First-principles data

| crystal | space group | theory | result |
|---|---|---|---|
| Ce1 Cl1 Te1 | No. 129 | DFT (r2SCAN) | cell volume 168.3 Å³; number of formula units Z 2 |
| Mg3 Rh1 Sc4 | No. 123 | SevenNet-l3i5 (machine-learned potential) | volume of the unit cell 174.9 Å³; number of formula units Z 1 |